compound  symmetry  method  remark  result
zinc-blende SiGe  F-43m  PET-OMat-S (machine-learned potential)  -  unit cell volume 175.6 Å³; number of atoms in the cell 8
Na2InBO4  #82  DFT-PBEsol  -  cell volume V 190.2 Å³; number of atoms in the cell 16
Cs2Hg2ThI6  #12  r2SCAN+rVV10  -  unit cell volume 1024 Å³; number of formula units Z 2
Li10ZnAgCu2  C2  r2SCAN+D3(BJ)  -  cell volume V (Z = 2) 413.1 Å³
chalcopyrite AgInSe2  #122  DFT (LDA)  -  unit cell volume (Z = 4) 435.1 Å³
Mg2Cd3SeS4  I-4m2  hybrid DFT (HSE06)  -  volume of the conventional unit cell 501.0 Å³; number of formula units Z 2
TbDyCu2O4  #164  DFT (r2SCAN)  -  volume of the conventional unit cell 123.3 Å³; number of atoms in the cell 8; volume per atom 15.41 Å³
KSr(CO3)2  C2/c  DFT (r2SCAN)  -  volume of the unit cell (Z = 4) 598.4 Å³; volume per atom 14.96 Å³
ZnAlSbTe  #8  WC  -  cell volume 235.0 Å³; number of formula units Z 2; volume per atom 29.38 Å³
Sn5SiGe6  #157  DFT-PBE  -  unit cell volume 344.2 Å³; number of atoms in the cell 12
LiCoAsO4  Pnma  r2SCAN+rVV10  -  volume of the unit cell 297.6 Å³; number of atoms in the cell 28
Heusler ThAu2In  -  DFT (r2SCAN)  -  conventional cell volume (Z = 4) 364.8 Å³; volume per atom 22.80 Å³
Sc3GeO  #221  SCAN  -  conventional cell volume (Z = 1) 80.80 Å³
In5GaP3As3  #8  DFT-PBEsol  -  unit cell volume 619.5 Å³; number of formula units Z 2
CoAg3  #221  DFT (r2SCAN)  -  unit cell volume (Z = 1) 64.65 Å³; volume per atom 16.16 Å³
SnCl2F  #139  DFT (r2SCAN)  -  cell volume V (16 atoms) 473.8 Å³; volume per atom 29.61 Å³
C10H8BrAs3O2  #11  rVV10  -  unit-cell volume (48 atoms) 622.7 Å³
YGaN2  #156  DFT-PBEsol  -  unit cell volume 58.43 Å³; number of formula units Z 1
ErH2(BH4)  Pban  r2SCAN+rVV10  -  unit cell volume (16 atoms) 133.8 Å³
Ba3Fe2S6  I4/mmm  DFT (r2SCAN)  not the ground state  unit cell volume (22 atoms) 560.6 Å³
ScLuTa2O8  #3  DFT (r2SCAN)  -  conventional cell volume (Z = 1) 145.5 Å³
HfNiGe  P63mc  DFT-PBEsol  -  cell volume 91.08 Å³; number of formula units Z 2
BaCa2Mg  #123  DFT-PBEsol  -  cell volume V 159.5 Å³; number of atoms in the cell 4
SrCu  #166  HISS+SOC  -  conventional cell volume (hexagonal axes, 12 atoms) 390.8 Å³
HgO  #216  optB86b-vdW  -  conventional cell volume 144.0 Å³; number of atoms in the cell 8
Fe  Fm-3m  DFT-PBEsol  doubtful  cell volume V 39.43 Å³; number of atoms in the cell 4
MgFeSiO4  Pnma  r2SCAN+U  -  volume of the conventional unit cell (28 atoms) 298.2 Å³
CdSbBr  #11  PET-OMAD-S+D3(BJ) (machine-learned potential)  doubtful: this method may have relaxed the cell to another structure than the given one  unit cell volume 172.7 Å³; number of atoms in the cell 6
Pt4CuAl10  #139  EAM (force field)  -  cell volume 507.8 Å³; number of formula units Z 2
LuNbO4  C2/m  hybrid DFT (HSE06)  -  unit cell volume (24 atoms) 354.3 Å³
β-SrSi2  -  DFT (r2SCAN)  -  cell volume V 273.2 Å³; number of formula units Z 4
V3Re5  Cmmm  DFT-PBE  -  unit cell volume (Z = 2) 228.8 Å³